First-principles data

## orthorhombic Sc6YGa3N10 (scandium yttrium gallium nitride) (Amm2)
PET-MAD-S 1.6 (machine-learned potential) results
volume of the conventional unit cell (40 atoms): 447.7 Å³

## tetragonal intermetallic Ti2AuAg (I4/mmm)
EAM (force field) results
volume of the conventional unit cell: 142.0 Å³
number of atoms in the cell: 8

## tetragonal RbCuTaN2 (rubidium copper tantalum nitride) (P-4m2)
vdW-DF-cx results
volume of the conventional unit cell (Z = 1): 88.69 Å³

## orthorhombic BN (Fmm2)
DFT-LDA results
volume of the conventional unit cell (8 atoms): 70.28 Å³

## orthorhombic LiAgO2 (lithium silver oxide) (Pmna)
DFT (PBEsol) results
volume of the conventional unit cell (Z = 2): 91.46 Å³

## monoclinic Sn3Ge8Si3 (Cm)
GFN1-xTB (tight binding) results
volume of the conventional unit cell: 706.5 Å³
number of formula units Z: 2

## Fe5Ni (P-1)
MEAM (force field) results
volume of the conventional unit cell (Z = 1): 70.17 Å³

## tetragonal intermetallic FeNi2Ga (P4/mmm)
DFT (PBEsol) results
volume of the conventional unit cell: 45.20 Å³
number of atoms in the cell: 4

## monoclinic ZrHf2SiO8 (P2)
DFT (PBE) results
volume of the conventional unit cell: 134.2 Å³
number of atoms in the cell: 12

## monoclinic Al3Tl2P3S3 (Pm)
r2SCAN meta-GGA results
volume of the conventional unit cell: 261.4 Å³
number of atoms in the cell: 11
volume per atom: 23.76 Å³

## Ba2CaGa2N4 (Pnna)
r²SCAN+rVV10 results
volume of the conventional unit cell (Z = 4): 601.2 Å³

## SnSSe (P3m1)
PET-OMat-S+D3(BJ) (machine-learned potential) results
volume of the conventional unit cell (Z = 2): 144.5 Å³

## tetragonal InGa2PBi2 (I-4m2)
DFT (PBEsol) results
volume of the conventional unit cell (Z = 2): 350.9 Å³

## orthorhombic SrCa3Ir2Ag2N2 (Fmmm)
PET-MAD-S 1.6 (machine-learned potential) results
volume of the conventional unit cell: 818.6 Å³
number of formula units Z: 4
volume per atom: 20.47 Å³

## tetragonal intermetallic PaNiGa5 (P4/mmm)
r2SCAN meta-GGA results
volume of the conventional unit cell (Z = 1): 121.9 Å³

## tetragonal Cs2GeCl2Br2 (I4/mmm)
DFT-LDA results
volume of the conventional unit cell (14 atoms): 452.8 Å³

## monoclinic In3AsS3 (Cm)
r²SCAN+rVV10 results
volume of the conventional unit cell: 382.8 Å³
number of formula units Z: 2

## tetragonal Zn2CdHgTe4 (zinc cadmium mercury telluride) (P-42m)
PET-OMat-S (machine-learned potential) results
volume of the conventional unit cell: 263.5 Å³
number of formula units Z: 1
volume per atom: 32.94 Å³

## rhombohedral Li3LaAs2 (lithium lanthanum arsenide) (R-3m)
r2SCAN meta-GGA results
volume of the conventional unit cell (hexagonal axes, Z = 3): 357.1 Å³

## Ba2Cd3AuGe4 (C222)
vdW-DF3-opt1 results
volume of the conventional unit cell: 475.3 Å³
number of formula units Z: 2

## V2Ga3Si (Fdd2)
MACE-MPA-0 (machine-learned potential) results
volume of the conventional unit cell (48 atoms): 788.3 Å³
volume per atom: 16.42 Å³

## hexagonal intermetallic AuInSn (P63mc)
PET-OMat-S (machine-learned potential) results
volume of the conventional unit cell (6 atoms): 152.8 Å³

## cubic Y4Po3Te (Pm-3m)
r2SCAN meta-GGA results
volume of the conventional unit cell: 249.4 Å³
number of formula units Z: 1

## triclinic CrRe2Se4 (chromium rhenium selenide) (P1)
r2SCAN meta-GGA results
volume of the conventional unit cell (Z = 2): 291.1 Å³

## orthorhombic SrAuZn2Si (strontium gold zinc silicide) (Fmm2)
PET-OMat-S (machine-learned potential) results
volume of the conventional unit cell: 409.3 Å³
number of atoms in the cell: 20
volume per atom: 20.47 Å³

## orthorhombic Sc2Ni2Ge (scandium nickel germanide) (Immm)
r2SCAN meta-GGA results
volume of the conventional unit cell (10 atoms): 156.5 Å³

## tetragonal SrCrO2 (strontium chromium oxide) (P4/mmm)
r²SCAN+rVV10 results
volume of the conventional unit cell (Z = 1): 53.44 Å³

## orthorhombic YO2 (yttrium oxide) (Immm)
DFT (PBEsol) results
volume of the conventional unit cell: 159.0 Å³
number of formula units Z: 4

## Hf5FeRu4 (P4/mmm)
r2SCAN meta-GGA results
volume of the conventional unit cell: 165.9 Å³
number of formula units Z: 1

## cubic Rb2BeTiO4 (rubidium beryllium titanium oxide) (F-43m)
r2SCAN meta-GGA results
volume of the conventional unit cell (32 atoms): 497.9 Å³

## rhombohedral Sc2CO (R-3m)
HSE06 hybrid DFT results
volume of the conventional unit cell (hexagonal axes, 24 atoms): 323.4 Å³

## tetragonal intermetallic IrRh (P4/mmm)
DFT-LDA results
volume of the conventional unit cell: 27.10 Å³
number of formula units Z: 1
volume per atom: 13.55 Å³